Rb(O2)3 [C2/c] / r2SCAN / E above hull 0.0 meV/atom / energy of cohesion 2.98 eV atom⁻¹ / calculated density 2.82 g cm⁻³
CsTmZnSe3 [Cmcm], Tm on the Zn site, at the chemical potential limit most favorable to the defect / r2SCAN+rVV10 with HSE06 band edges (remark: further charges may be stable) / defect formation enthalpy with the Fermi energy at midgap 1.48 eV